[PBEsol+DMFT] V₃Te₂Se₄ in No. 8, under uniaxial strain of -1% in the [010] direction: γ = 22.113 mJ/(mol K²)
[r²SCAN] TiPaLiS₄ in No. 74: E_hull = 41 meV atom⁻¹, E_coh per atom = 5.21 eV atom⁻¹, density of states at the Fermi level = 0.38 per eV per atom, unrenormalized Sommerfeld coefficient γ_0 = 6.23 mJ/(mol K²), D_calc = 4.51 g/cm^3, DFT+SOC formation energy = -1.726 eV atom⁻¹
[r²SCAN] Tm3Mg2Al2 in Cmmm: E_hull = 34 meV atom⁻¹, density of states at the Fermi level = 0.68 per eV per atom, unrenormalized Sommerfeld coefficient γ_0 = 11.27 mJ/(mol K²), D_calc = 6.06 g/cm^3
[r²SCAN] NbSb in No. 63: E_hull = 69 meV atom⁻¹, E_coh per atom = 4.77 eV atom⁻¹, density of states at the Fermi level = 0.44 per eV per atom, unrenormalized Sommerfeld coefficient γ_0 = 2.08 mJ/(mol K²), D_calc = 8.65 g/cm^3, DFT+SOC formation energy = -0.285 eV atom⁻¹